Simulation summary

| formula | space group | functional | unit cell volume [Å³] | number of formula units Z |
|---|---|---|---|---|
| Ca2Fe9O13 | No. 12 | r2SCAN | 500.6 | 2 |
| La2RhPtIn4 | No. 38 | r2SCAN | 376.6 | 2 |